We ran r²SCAN on Hf2Zn2Ga [Cmmm] and found that its free-carrier plasma frequency is 3.56 eV, its root mean square (RMS) electron velocity on the Fermi surface is 4.59 ×10⁵ m/s, its resistivity–mean free path product (ρλ) is 18.9 ×10⁻¹⁶ Ω m², its minimum plasma energy ħω_p is 3.26 eV, its largest principal plasma frequency is 4.05 eV and its ρλ along the most favorable axis is 14.4 ×10⁻¹⁶ Ω m².